Calculated properties

In2Pt2Sc in P-3m1, No. 164 by r²SCAN, harmonic, at constant volume → harmonic heat capacity at 298 K by r2SCAN 120.0 J/(mol K)
CoCrTaV in I4/mmm, No. 139 by PBEsol+DMFT → electronic heat capacity coefficient γ 14.596 mJ/(mol K²)
As2GeMg in I-42d, No. 122 by a learned potential, harmonic, at constant volume, without any electrons' part, on a structure that the potential relaxed and DFT didn't → harmonic heat capacity at 298 K by a learned potential 91.6 J/(mol K)
IrNb2Pd2 in Immm, No. 71 by r2SCAN → energy above hull 39 meV/atom, cohesive energy 6.10 eV/atom, states at Fermi level 0.81 per eV per atom, unenhanced Sommerfeld coefficient 9.60 mJ/(mol K²), density 12.49 g/cm³, formation energy with spin-orbit coupling -0.459 eV/atom
CrRhBr6 in C2 by r²SCAN+U+rVV10 → isochoric heat capacity (50 K) 70.4 J/(mol K), isochoric heat capacity (100 K) 134.4 J/(mol K), isochoric heat capacity (200 K) 177.6 J/(mol K), isochoric heat capacity (298 K) 188.8 J/(mol K), isochoric heat capacity (600 K) 196.8 J/(mol K), isochoric heat capacity (1000 K) 198.4 J/(mol K)
Nb10MnRe in I4/mmm by PBEsol+DMFT → electronic heat capacity coefficient γ 29.06 mJ/(mol K²)
BaPdSi3 in I4mm, No. 107 by r2SCAN → vibrational entropy (50 K) 14.0 J/(mol K), vibrational entropy (100 K) 49.5 J/(mol K), vibrational entropy (200 K) 113.0 J/(mol K), vibrational entropy (298 K) 157.5 J/(mol K), vibrational entropy (600 K) 241.0 J/(mol K), vibrational entropy (1000 K) 304.0 J/(mol K)
AgGa5Zn in C2/c, No. 15 by r2SCAN → energy above hull 134 meV/atom, cohesive energy 2.53 eV/atom, states at Fermi level 0.32 per eV per atom, unenhanced Sommerfeld coefficient 5.32 mJ/(mol K²), density 6.87 g/cm³
TiMnH4 in P4/mmm by r²SCAN, harmonic → vibrational entropy at 298 K by r2SCAN 60.6 J/(mol K), highest phonon at Γ without the LO shift by r2SCAN 1378 cm⁻¹, most imaginary phonon (negative, or 0 if there is none) by r2SCAN 0 cm⁻¹, lowest optical phonon at Γ (negative if imaginary) by r2SCAN 186 cm⁻¹, mean phonon frequency by r2SCAN 830 cm⁻¹, zero-point energy by r2SCAN 154.3 meV per atom
rock-salt SrO in Fm-3m by LDA → mean linear thermal expansion coefficient at 300 K 11.27 10⁻⁶/K, mean Grüneisen parameter at 300 K 1.558, heat capacity at constant pressure at 300 K 45.30 J/(mol K), entropy at 298.15 K 53.18 J/(mol K) [experiment: linear thermal expansion coefficient 13.72 10⁻⁶/K (rock salt, 293 to 593 K, X-ray diffraction), Grüneisen parameter 1.694 (rock salt, 298 K, thermodynamic, from expansion, bulk modulus and heat capacity), heat capacity 45.03 J/(mol K) (298 K), standard entropy 55.5 J/(mol K) (cubic, 298 K)]
Al3AuRh2Zr3 in P-62m, No. 189 by PBEsol+DMFT → electronic heat capacity coefficient γ 6.111 mJ/(mol K²)
BNi6Sn2 in Fm-3m, No. 225 by r2SCAN → energy above hull 50 meV/atom, cohesive energy 4.70 eV/atom, states at Fermi level 0.60 per eV per atom, unenhanced Sommerfeld coefficient 12.78 mJ/(mol K²), density 9.27 g/cm³, formation energy with spin-orbit coupling -0.188 eV/atom
rhombohedral perovskite CuLaO3 by PBEsol+DMFT → electronic heat capacity coefficient γ 3.690 mJ/(mol K²)
B6HfO18Sr7 in R-3, No. 148 by r2SCAN → vibrational entropy (50 K) 58 J/(mol K), vibrational entropy (100 K) 198 J/(mol K), vibrational entropy (200 K) 454 J/(mol K), vibrational entropy (298 K) 653 J/(mol K), vibrational entropy (600 K) 1091 J/(mol K), vibrational entropy (1000 K) 1462 J/(mol K)
Ag2BiY5 in I4/mcm, No. 140 by r2SCAN → energy above hull 10 meV/atom, cohesive energy 4.02 eV/atom, states at Fermi level 0.90 per eV per atom, unenhanced Sommerfeld coefficient 17.04 mJ/(mol K²), density 6.57 g/cm³, formation energy with spin-orbit coupling -0.433 eV/atom
La2Pd6BSb in R-3m by r2SCAN → energy above hull 27 meV/atom, cohesive energy 4.91 eV/atom, states at Fermi level 0.27 per eV per atom, unenhanced Sommerfeld coefficient 6.5 mJ/(mol K²), density 8.95 g/cm³, formation energy with spin-orbit coupling -0.787 eV/atom
SSc2Se2 in Immm, No. 71 by PET-OMAD-S (machine-learned potential) → lowest optical phonon at the zone centre (negative if imaginary) 102.5 cm⁻¹, mean linear thermal expansion coefficient at 300 K 11.19 10⁻⁶/K, mean Grüneisen parameter at 300 K 0.936, heat capacity at constant pressure at 300 K 117.55 J/(mol K), entropy at 298.15 K 162.45 J/(mol K)
Al2NbRh in P4/mmm, No. 123 by PBEsol → lowest optical phonon at the zone centre (negative if imaginary) 143.2 cm⁻¹, mean linear thermal expansion coefficient at 300 K 8.143 10⁻⁶/K, mean Grüneisen parameter at 300 K 1.697, heat capacity at constant pressure at 300 K 91.16 J/(mol K), entropy at 298.15 K 102.64 J/(mol K)
MgRu2Te5 in Pmn2_1, No. 31 by PET-MAD, harmonic, on a structure that the potential relaxed and DFT didn't → ratio of the lowest phonon gap's upper edge to its lower (1 if there is no gap) by a learned potential 1.11, zero-point energy by a learned potential 27.8 meV per atom, vibrational entropy at 298 K by a learned potential 285.6 J/(mol K)
AgPd8Te2 in C2/m, No. 12 by r2SCAN → energy above hull 13 meV/atom, cohesive energy 3.86 eV/atom, states at Fermi level 0.46 per eV per atom, unenhanced Sommerfeld coefficient 11.9 mJ/(mol K²), density 10.86 g/cm³, formation energy with spin-orbit coupling -0.200 eV/atom
Co2Al in Cmcm by r2SCAN → energy above hull 60 meV/atom, cohesive energy 4.65 eV/atom, states at Fermi level 0.70 per eV per atom, unenhanced Sommerfeld coefficient 4.95 mJ/(mol K²), density 7.00 g/cm³
ScRhCoIn in F-43m, (110) surface, 4.4 Å film by PBEsol+DMFT → electronic heat capacity coefficient γ 12.224 mJ/(mol K²)
BaCaNi2Sb4V2 in C222, No. 21 by PBEsol+DMFT → electronic heat capacity coefficient γ 111.3 mJ/(mol K²)
MgPd6Zn5 in Cmmm, No. 65 by r2SCAN → energy above hull 1 meV/atom, cohesive energy 3.43 eV/atom, states at Fermi level 0.21 per eV per atom, unenhanced Sommerfeld coefficient 5.9 mJ/(mol K²), density 9.68 g/cm³
AgNi3Sn3 in Cm, No. 8 by PBEsol+DMFT → electronic heat capacity coefficient γ 9.625 mJ/(mol K²)
CuPdS6 in P-1, No. 2 by r²SCAN+rVV10 → energy above hull 83 meV/atom, cohesive energy 3.51 eV/atom, states at Fermi level 0.24 per eV per atom, unenhanced Sommerfeld coefficient 4.48 mJ/(mol K²), density 3.86 g/cm³
V6InSn in Pm-3 by r2SCAN → energy above hull 26 meV/atom, cohesive energy 4.28 eV/atom, states at Fermi level 0.86 per eV per atom, unenhanced Sommerfeld coefficient 16.16 mJ/(mol K²), density 7.01 g/cm³, formation energy with spin-orbit coupling -0.068 eV/atom
MgNi2Zr in Amm2, No. 38, (010) surface, 8.4 Å film by PBEsol+DMFT → electronic heat capacity coefficient γ 6.484 mJ/(mol K²)
skutterudite Fe4PrSb12 by r2SCAN → energy above hull 60 meV/atom, states at Fermi level 0.21 per eV per atom, unenhanced Sommerfeld coefficient 8.5 mJ/(mol K²), density 7.84 g/cm³, net moment without 4f moments 0.00 μB per formula unit, formation energy with spin-orbit coupling -0.107 eV/atom
Al2CPr2Ru2 in C2/m, No. 12 by PBEsol+DMFT → electronic heat capacity coefficient γ 9.373 mJ/(mol K²)
GeTaY in P4/nmm, No. 129 by r²SCAN, harmonic → ratio of the lowest phonon gap's upper edge to its lower (1 if there is no gap) by r2SCAN 1, zero-point energy by r2SCAN 28.9 meV per atom, vibrational entropy at 298 K by r2SCAN 102.3 J/(mol K)
RuSn in Pm-3m by r2SCAN → heat capacity at constant pressure at 300 K 48.60 J/(mol K), entropy at 298.15 K 68.10 J/(mol K)